Simulation summary

At the DFT-r2SCAN level, hexagonal Hf$_4$C$_2$BiP (space group No. 187) shows an elastic shear modulus of 90.3 GPa, a Young's modulus of 227 GPa, a negative ratio of transverse to axial strain of 0.26, a volumetric mass density of 12.2 g cm⁻³, an inverse volume compressibility of 155 GPa and an A^U of 0.00.